With r²SCAN+U, we obtain for Mn2NiF6 [P2, No. 3] a cell volume V of 219.1 Å³, a number of atoms in the cell of 18 and a volume per atom of 12.17 Å³. Calculations on UCdPbO6 [Pmma, No. 51] with r2SCAN yield a volume of the unit cell of 513.0 Å³ and a number of formula units Z of 4.